We ran DFT (r2SCAN) on Fe₂Mn₃Ni₂Ru (R3m, No. 160) (remark: doubtful) and found that its formation enthalpy is 0.11 eV per atom. When Cl₁₀MnMo₂ (P1̄, No. 2) is calculated with r2SCAN+U+rVV10, the formation enthalpy is -1.18 eV per atom. We ran DFT (r2SCAN) on Ge₃V₅ (I4/mcm, No. 140) and found that its formation enthalpy is -0.42 eV per atom. Experiment gives it a formation enthalpy of -331.8 kJ/mol (tetragonal, 298 K). When Au₂Mg₂SrZn₂ (R3̄m, No. 166) is calculated with DFT (r2SCAN), the formation enthalpy is -0.50 eV per atom. We ran DFT (r2SCAN) on W3SiN6 (P3) and found that its formation enthalpy is -0.72 eV per atom. We ran r2SCAN+rVV10 on BaBr₈In₂Pa (P2/m, No. 10) and found that its formation enthalpy is -1.53 eV per atom. When Au₂GeMoO₆ (P3, No. 143) is calculated with DFT (r2SCAN), the formation enthalpy is -1.28 eV per atom. We ran SG4 on Cu₅In (P6̄2m, No. 189) (remark: doubtful: it includes the strain energy of another functional's geometry) and found that its formation enthalpy is 0.00 eV per atom. We ran DFT (r2SCAN) on K₃O₆Rb₂W (C2/m, No. 12) and found that its formation enthalpy is -1.84 eV per atom. We ran r2SCAN+rVV10, corrected for spin-orbit coupling on B1 TeYb and found that its formation enthalpy is -1.80 eV per atom. When BeNaSb (P4/nmm, No. 129) is calculated with DFT (r2SCAN), the formation enthalpy is -0.26 eV per atom. When AsSn₂Te (R3̄m, No. 166) is calculated with r2SCAN+rVV10, the formation enthalpy is -0.15 eV per atom. We ran DFT (r2SCAN) on Rb2Co2PtS4 (Fmmm) and found that its formation enthalpy is -0.80 eV per atom. When NaO₅V₂ (Pmmn, No. 59) is calculated with r2SCAN+U, the formation enthalpy is -2.42 eV per atom. We ran DFT (r2SCAN) on OsRe₅Zr₃ (R3̄, No. 148) and found that its formation enthalpy is -0.43 eV per atom. We ran DFT (r2SCAN) on Hf9Zr5Ge2O32 (P-42m) and found that its formation enthalpy is -3.51 eV per atom.